Computed values

At the r2SCAN level, Y5AgAl4 (P4/mmm) shows a modulus of elasticity in shear of 36.3 GPa, an E of 92.3 GPa, a Poisson's ratio (μ) of 0.27, a mass density of 4.66 g/cm^3, a bulk modulus −V(∂P/∂V) of 67.2 GPa and a universal anisotropy index A^U of 2.5.

At the HSE06 level, C$_{11}$H$_9$CuN$_2$O$_6$P (P-1) shows a largest sphere-integrated Cu moment magnitude of 0.75 μB.

At the r2SCAN+U+rVV10 level, PtCu$_5$Cl$_{12}$ (C2/m) shows a total magnetic moment per atom of 0.17 Bohr magnetons per atom.

At the HSE12s level, AuTa$_2$ (P-1) shows a theoretical E$_{gap}$ of 0.00 eV.

According to PBEsol, AlP$_3$ (R-3m) has a lowest ω$_{opt}$(Γ) (< 0 if imaginary) of 136.5 cm^-1.

According to r2SCAN, ZrHf$_3$ (Imm2) has a density of states at the Fermi level with spin-orbit coupling of 0.67 per eV per atom and an E$_{coh}$ with spin-orbit coupling of 5.91 eV per atom.

At the r2SCAN+D3(BJ) level, InB2N2P (P3m1) shows a mass density of 4.400 g/cm^3, an average nearest-neighbor distance ⟨d$_{NN}$⟩ of 1.878 Å, a unit cell dimension a of 2.695 Å, a lattice constant c of 23.45 Å and a mean distance between the In site and its first-shell neighbors of 2.390 Å.

At the r2SCAN level, SrGaSi (Pmmm) shows a reflectance dip wavelength of 750 nm and a R at the reflectance dip of 30 %.

At the r2SCAN+rVV10 level, Bi$_4$La$_8$SbTe$_3$ (R-3m) shows an interband ε$_2$ at 0.5 eV of 1.4, an interband ε$_2$ at 0.75 eV of 0.54, an interband ε$_2$ at 1 eV of 0.33, an interband ε$_2$ at 1.25 eV of 0.59, an interband ε$_2$ at 1.5 eV of 3.9 and an interband ε$_2$ at 2 eV of 7.7.

At the r2SCAN level, Eu2(CO3)3 (C2) shows a compression modulus of 54 GPa.

According to r2SCAN + SOC, CaAgBi (P63mc) (remark: The undoped crystal's own electrons and holes change the coefficient by 10 μV/K or more up to 10²⁰ per cm³ at 300 K, up to 10²⁰ at 600 K and up to 10²⁰ at 900 K, and the second set's often at heavier doping and lower temperature too. Those values, of which some even have their sign reversed, hang on the overlap, and on giving electrons and holes the same relaxation time. r2SCAN can close a real gap. HSE06 gives these bands no gap) has an undoped a-axis Seebeck coefficient at room temperature of -54 μV K⁻¹, an undoped a-axis Seebeck coefficient at 600 K of -77 μV K⁻¹, an undoped a-axis Seebeck coefficient at 900 K of -89 μV K⁻¹, a thermopower S (undoped, c direction, 300 K) of -11 μV K⁻¹, a thermopower S (undoped, c direction, 600 K) of -7 μV K⁻¹ and a thermopower S (undoped, c direction, 900 K) of -7 μV K⁻¹.

According to r2SCAN, MoTa$_3$ (P2$_1$/m) has a ħω_p of 5.51 eV, a root mean square (RMS) electron velocity on the Fermi surface of 4.80 ×10⁵ m/s, an interconnect figure of merit ρλ of 8.48 ×10⁻¹⁶ Ω m², a lowest plasma frequency ω$_p$ of 5.19 eV, a max. plasma freq. of 5.86 eV and a product of bulk resistivity and mean free path (ρ$_{0λ}$) along the optimal axis of 7.53 ×10⁻¹⁶ Ω m².

At the r2SCAN level, V$_2$TiB (Cmcm) shows an absorptive part ε$_2$ of the interband dielectric function averaged from 800 to 2500 nm of 45.

According to r2SCAN, In$_4$Y$_3$Sr (P4/mmm) has a resistivity–mean free path product along the worst axis of 20.9 ×10⁻¹⁶ Ω m².

According to r2SCAN, Sn$_2$PbSe$_2$Te (P3m1) (remark: doubtful: the cell may not be fully relaxed) has a lattice constant c of 10.72 Å and an average nearest-neighbor distance ⟨d$_{NN}$⟩ of 3.055 Å.

At the r2SCAN level, the Ga$_2$Ge$_2$O$_7$ (-121) surface (P-1) shows a specific surface energy of 1.15 J/m2.